orthorhombic TiGe<sub>2</sub>(111)/orthorhombic W<sub>2</sub>C(111); r²SCAN+rVV10; work of separation: 3.43 J/m²; shortest distance across: 2.55 Å; contact potential: 0.07 eV
Co-Ru compound CoRu<sub>7</sub> [P-6m2, hexagonal]; r2SCAN meta-GGA; shear modulus: 173 GPa; Young's modulus: 439 GPa; Poisson ratio: 0.27; density: 12.1 g/cm³; hydrostatic bulk modulus: 313 GPa; universal anisotropy index: 0.06